Simulation summary

* Ti4AlGe (space group I422): r2SCAN+SOC formation energy -0.44 eV/atom
* lithium hexafluorostannate (space group P312): SCAN (remark: doubtful: it includes the strain energy of another functional's geometry) formation energy -2.95 eV/atom
* Sr2ZrPbO6 (space group R3): HSE (remark: doubtful: it includes the strain energy of another functional's geometry) formation energy -2.55 eV/atom
* Sr3V0.5Mn1.5O7 (space group I4/mmm), statistically disordered mixed crystal: r2SCAN+U formation energy -2.75 eV/atom